{"compound": "(101)-oriented ordered Hf₀.₅Ti₀.₅O₂ surface", "space_group": "I4̄m2", "system": "top layer O, then Hf, from the bulk band edges", "method": "r2SCAN", "surface electron affinity [eV]": 3.68}
{"compound": "Ca₃SiO₄Br₂", "space_group": "P1̄", "system": "holes in the valence band", "method": "r2SCAN+SOC", "peak thermoelectric power factor per relaxation time at room temperature [×10¹⁰ W/(m K² s)]": 9.6, "peak thermoelectric power factor per relaxation time at 600 K [×10¹⁰ W/(m K² s)]": 14, "peak thermoelectric power factor per relaxation time at 900 K [×10¹⁰ W/(m K² s)]": 15}
{"compound": "BaAu2Zn6", "space_group": "P4/mmm", "method": "r2SCAN", "absorptive part of the interband relative permittivity at 0.5 eV": 79, "absorptive part of the interband relative permittivity at 0.75 eV": 42, "absorptive part of the interband relative permittivity at 1 eV": 34, "absorptive part of the interband relative permittivity at 1.25 eV": 31, "absorptive part of the interband relative permittivity at 1.5 eV": 37, "absorptive part of the interband relative permittivity at 2 eV": 21}
{"compound": "CrRh5Al4", "space_group": "P4/mmm", "method": "r2SCAN", "density of states at the Fermi energy [per eV per atom]": 0.49}
{"compound": "Fm-3m SrO(100) on Fddd Sc2S3(001)", "method": "r2SCAN+rVV10", "work of separation per unit area [J/m²]": 0.96, "shortest interatomic distance across the interface [Å]": 2.00, "interfacial dipole shift [eV]": -2.44}
{"compound": "BaMg2GaSi", "space_group": "I4mm", "method": "r2SCAN", "E_f [eV per atom]": -0.40}
{"compound": "BiMnWO₆", "space_group": "Cc", "method": "r2SCAN+U", "Curie temperature [K]": 6.1, "magnetic ordering temperature in the mean-field approximation [K]": 11, "Curie–Weiss θ [K]": 11, "magnon band width [meV]": 3.1, "spin-wave stiffness constant D [meV Å²]": 4.1, "magnetic exchange stiffness (Aex) [pJ/m]": 0.06}
{"compound": "AgIn4I5", "space_group": "R-3m", "method": "LAK", "effective mass of electrons [mₑ]": 0.43}
{"compound": "amorphous Ta57Ge43 oxide", "method": "r2SCAN with HSE06's shift", "remark": "a learned potential made the glass", "computed Tauc band gap [eV]": 5.002, "n (λ = 633 nm)": 1.913}
{"compound": "LiGeSbSe₃", "space_group": "P3m1", "method": "HSE06", "computed band-gap energy [eV]": 1.03}
{"compound": "LiHfSnS4", "space_group": "Imma", "system": "119Sn Mössbauer spectrum", "method": "r2SCAN", "Sn isomer shift relative to CaSnO₃ or SnO₂ [mm/s]": 2.46, "QS(Sn) [mm/s]": -0.19, "tin electric field gradient (Vzz) [×10²¹ V/m²]": 2.14, "Sn quadrupolar asymmetry parameter ηQ": 0.73}
{"compound": "Rh2FeSb", "space_group": "I4/mmm", "method": "r2SCAN", "V/N [Å³ per atom]": 14.9}